## Sr2CaRh2 (Immm)
DFT-r2SCAN results
plasma frequency ω_p: 3.27 eV
rms Fermi velocity ⟨v_F²⟩^(1/2): 5.04 ×10⁵ m/s
bulk resistivity × electron mean free path: 24.9 ×10⁻¹⁶ Ω m²
lowest free-carrier plasma energy: 2.79 eV
plasma frequency along the direction where it is highest: 3.91 eV
product of resistivity and electron mean free path along the most favourable axis: 19.3 ×10⁻¹⁶ Ω m²

## TmPd2Si2 (I4/mmm)
DFT-r2SCAN results
plasma frequency ω_p: 5.61 eV
rms Fermi velocity ⟨v_F²⟩^(1/2): 6.96 ×10⁵ m/s
bulk resistivity × electron mean free path: 11.1 ×10⁻¹⁶ Ω m²
lowest free-carrier plasma energy: 4.78 eV
plasma frequency along the direction where it is highest: 6.98 eV
product of resistivity and electron mean free path along the most favourable axis: 7.58 ×10⁻¹⁶ Ω m²

## Ba3Au4Ga4 (Immm)
DFT-r2SCAN results
plasma frequency ω_p: 3.56 eV
rms Fermi velocity ⟨v_F²⟩^(1/2): 4.43 ×10⁵ m/s
bulk resistivity × electron mean free path: 18.8 ×10⁻¹⁶ Ω m²
lowest free-carrier plasma energy: 2.49 eV
plasma frequency along the direction where it is highest: 4.04 eV
product of resistivity and electron mean free path along the most favourable axis: 14.8 ×10⁻¹⁶ Ω m²

## Y3Ir6P5 (Pmmn)
DFT-r2SCAN results
plasma frequency ω_p: 2.27 eV
rms Fermi velocity ⟨v_F²⟩^(1/2): 3.09 ×10⁵ m/s
bulk resistivity × electron mean free path: 31.9 ×10⁻¹⁶ Ω m²
lowest free-carrier plasma energy: 0.99 eV
plasma frequency along the direction where it is highest: 2.89 eV
product of resistivity and electron mean free path along the most favourable axis: 19.7 ×10⁻¹⁶ Ω m²

## Ti5Ta2Nb2 (P-1)
DFT-r2SCAN results
plasma frequency ω_p: 2.62 eV
rms Fermi velocity ⟨v_F²⟩^(1/2): 1.93 ×10⁵ m/s
bulk resistivity × electron mean free path: 15.2 ×10⁻¹⁶ Ω m²
lowest free-carrier plasma energy: 2.41 eV
plasma frequency along the direction where it is highest: 2.78 eV
product of resistivity and electron mean free path along the most favourable axis: 14.2 ×10⁻¹⁶ Ω m²

## KAg2IrBr8 (P-1)
r2SCAN+rVV10 results
plasma frequency ω_p: 1.10 eV
rms Fermi velocity ⟨v_F²⟩^(1/2): 1.84 ×10⁵ m/s
bulk resistivity × electron mean free path: 78.4 ×10⁻¹⁶ Ω m²
lowest free-carrier plasma energy: 0.56 eV
plasma frequency along the direction where it is highest: 1.50 eV
product of resistivity and electron mean free path along the most favourable axis: 44.9 ×10⁻¹⁶ Ω m²

## ScNiBC (P4/nmm)
DFT-r2SCAN results
plasma frequency ω_p: 2.82 eV
rms Fermi velocity ⟨v_F²⟩^(1/2): 4.36 ×10⁵ m/s
bulk resistivity × electron mean free path: 29.1 ×10⁻¹⁶ Ω m²
lowest free-carrier plasma energy: 2.54 eV
plasma frequency along the direction where it is highest: 3.32 eV
product of resistivity and electron mean free path along the most favourable axis: 21.5 ×10⁻¹⁶ Ω m²

## Ti3MoAs4 (P-3m1)
DFT-r2SCAN results
plasma frequency ω_p: 1.88 eV
rms Fermi velocity ⟨v_F²⟩^(1/2): 2.17 ×10⁵ m/s
bulk resistivity × electron mean free path: 32.7 ×10⁻¹⁶ Ω m²
lowest free-carrier plasma energy: 1.33 eV
plasma frequency along the direction where it is highest: 2.10 eV
product of resistivity and electron mean free path along the most favourable axis: 27.1 ×10⁻¹⁶ Ω m²

## Sr2IrAuN (P4/mmm)
DFT-r2SCAN results
plasma frequency ω_p: 4.96 eV
rms Fermi velocity ⟨v_F²⟩^(1/2): 7.55 ×10⁵ m/s
bulk resistivity × electron mean free path: 15.6 ×10⁻¹⁶ Ω m²
lowest free-carrier plasma energy: 3.50 eV
plasma frequency along the direction where it is highest: 7.03 eV
product of resistivity and electron mean free path along the most favourable axis: 8.39 ×10⁻¹⁶ Ω m²

## Zn4InSe5 (R3m)
r2SCAN+rVV10 results
plasma frequency ω_p: 0.50 eV
rms Fermi velocity ⟨v_F²⟩^(1/2): 1.49 ×10⁵ m/s
bulk resistivity × electron mean free path: 352 ×10⁻¹⁶ Ω m²
lowest free-carrier plasma energy: 0.17 eV
plasma frequency along the direction where it is highest: 0.61 eV
product of resistivity and electron mean free path along the most favourable axis: 241 ×10⁻¹⁶ Ω m²

## Ca2PdSn2 (P4/mbm)
DFT-r2SCAN results
plasma frequency ω_p: 2.80 eV
rms Fermi velocity ⟨v_F²⟩^(1/2): 5.53 ×10⁵ m/s
bulk resistivity × electron mean free path: 37.1 ×10⁻¹⁶ Ω m²
lowest free-carrier plasma energy: 2.08 eV
plasma frequency along the direction where it is highest: 3.10 eV
product of resistivity and electron mean free path along the most favourable axis: 32.7 ×10⁻¹⁶ Ω m²

## KPu2F8 (C2/m)
r2SCAN+U results
plasma frequency ω_p: 0.28 eV
rms Fermi velocity ⟨v_F²⟩^(1/2): 0.24 ×10⁵ m/s
bulk resistivity × electron mean free path: 161 ×10⁻¹⁶ Ω m²
lowest free-carrier plasma energy: 0.12 eV
plasma frequency along the direction where it is highest: 0.40 eV
product of resistivity and electron mean free path along the most favourable axis: 85.1 ×10⁻¹⁶ Ω m²

## Sc6Ag5Au (Cmmm)
DFT-r2SCAN results
plasma frequency ω_p: 4.53 eV
rms Fermi velocity ⟨v_F²⟩^(1/2): 4.85 ×10⁵ m/s
bulk resistivity × electron mean free path: 12.3 ×10⁻¹⁶ Ω m²
lowest free-carrier plasma energy: 4.33 eV
plasma frequency along the direction where it is highest: 4.82 eV
product of resistivity and electron mean free path along the most favourable axis: 11.3 ×10⁻¹⁶ Ω m²

## Sc3Ru3Ge2P (P-62m)
DFT-r2SCAN results
plasma frequency ω_p: 4.00 eV
rms Fermi velocity ⟨v_F²⟩^(1/2): 4.98 ×10⁵ m/s
bulk resistivity × electron mean free path: 15.5 ×10⁻¹⁶ Ω m²
lowest free-carrier plasma energy: 0.98 eV
plasma frequency along the direction where it is highest: 6.80 eV
product of resistivity and electron mean free path along the most favourable axis: 5.37 ×10⁻¹⁶ Ω m²

## Ba4GeBi4 (P42/nmc)
r2SCAN+rVV10 results
plasma frequency ω_p: 0.62 eV
rms Fermi velocity ⟨v_F²⟩^(1/2): 2.12 ×10⁵ m/s
bulk resistivity × electron mean free path: 299 ×10⁻¹⁶ Ω m²
lowest free-carrier plasma energy: 0.39 eV
plasma frequency along the direction where it is highest: 0.70 eV
product of resistivity and electron mean free path along the most favourable axis: 238 ×10⁻¹⁶ Ω m²

## Eu5Sn2As6 (Pbam)
r2SCAN+rVV10 results
plasma frequency ω_p: 0.95 eV
rms Fermi velocity ⟨v_F²⟩^(1/2): 2.24 ×10⁵ m/s
bulk resistivity × electron mean free path: 147 ×10⁻¹⁶ Ω m²
lowest free-carrier plasma energy: 0.62 eV
plasma frequency along the direction where it is highest: 1.39 eV
product of resistivity and electron mean free path along the most favourable axis: 87.6 ×10⁻¹⁶ Ω m²

## Ca3LaPt4 (P4/mmm)
DFT-r2SCAN results
plasma frequency ω_p: 4.79 eV
rms Fermi velocity ⟨v_F²⟩^(1/2): 7.94 ×10⁵ m/s
bulk resistivity × electron mean free path: 18.4 ×10⁻¹⁶ Ω m²
lowest free-carrier plasma energy: 4.55 eV
plasma frequency along the direction where it is highest: 4.90 eV
product of resistivity and electron mean free path along the most favourable axis: 17.4 ×10⁻¹⁶ Ω m²

## Sr2PdPt (Fm-3m)
DFT-r2SCAN results
plasma frequency ω_p: 2.00 eV
rms Fermi velocity ⟨v_F²⟩^(1/2): 5.98 ×10⁵ m/s
bulk resistivity × electron mean free path: 79.3 ×10⁻¹⁶ Ω m²

## CaAgIn (Pnma)
DFT-r2SCAN results
plasma frequency ω_p: 3.59 eV
rms Fermi velocity ⟨v_F²⟩^(1/2): 5.77 ×10⁵ m/s
bulk resistivity × electron mean free path: 23.2 ×10⁻¹⁶ Ω m²
lowest free-carrier plasma energy: 3.08 eV
plasma frequency along the direction where it is highest: 3.90 eV
product of resistivity and electron mean free path along the most favourable axis: 19.2 ×10⁻¹⁶ Ω m²

## Sr2PtGa3 (P-6m2)
DFT-r2SCAN results
plasma frequency ω_p: 4.70 eV
rms Fermi velocity ⟨v_F²⟩^(1/2): 6.04 ×10⁵ m/s
bulk resistivity × electron mean free path: 14.7 ×10⁻¹⁶ Ω m²
lowest free-carrier plasma energy: 2.44 eV
plasma frequency along the direction where it is highest: 5.49 eV
product of resistivity and electron mean free path along the most favourable axis: 11.3 ×10⁻¹⁶ Ω m²

## Yb2PdGe6 (Amm2)
DFT-r2SCAN results
plasma frequency ω_p: 3.74 eV
rms Fermi velocity ⟨v_F²⟩^(1/2): 4.27 ×10⁵ m/s
bulk resistivity × electron mean free path: 17.1 ×10⁻¹⁶ Ω m²
lowest free-carrier plasma energy: 1.92 eV
plasma frequency along the direction where it is highest: 4.40 eV
product of resistivity and electron mean free path along the most favourable axis: 12.5 ×10⁻¹⁶ Ω m²

## Rh2PtB2 (Cc)
DFT-r2SCAN results
plasma frequency ω_p: 3.05 eV
rms Fermi velocity ⟨v_F²⟩^(1/2): 3.69 ×10⁵ m/s
bulk resistivity × electron mean free path: 21.2 ×10⁻¹⁶ Ω m²
lowest free-carrier plasma energy: 2.96 eV
plasma frequency along the direction where it is highest: 3.20 eV
product of resistivity and electron mean free path along the most favourable axis: 19.4 ×10⁻¹⁶ Ω m²

## RbRhAs (P4/nmm)
r2SCAN+rVV10 results
plasma frequency ω_p: 2.88 eV
rms Fermi velocity ⟨v_F²⟩^(1/2): 4.12 ×10⁵ m/s
bulk resistivity × electron mean free path: 25.6 ×10⁻¹⁶ Ω m²
lowest free-carrier plasma energy: 1.08 eV
plasma frequency along the direction where it is highest: 3.45 eV
product of resistivity and electron mean free path along the most favourable axis: 18.0 ×10⁻¹⁶ Ω m²

## Ti3Cu4In2 (P-3m1)
DFT-r2SCAN results
plasma frequency ω_p: 2.64 eV
rms Fermi velocity ⟨v_F²⟩^(1/2): 3.39 ×10⁵ m/s
bulk resistivity × electron mean free path: 25.8 ×10⁻¹⁶ Ω m²
lowest free-carrier plasma energy: 2.64 eV
plasma frequency along the direction where it is highest: 2.65 eV
product of resistivity and electron mean free path along the most favourable axis: 25.2 ×10⁻¹⁶ Ω m²